Computed values

At the r²SCAN+rVV10 level, LiAuS2 (space group P4_2/mmc, No. 131) shows a magnetic moment of 0.00 μB/formula unit.
According to GGA-PBE, Sr2ZrRuO6 (space group Pmm2) (remark: another spin order may be lower) has a total spin moment of 2.13 μB per formula unit.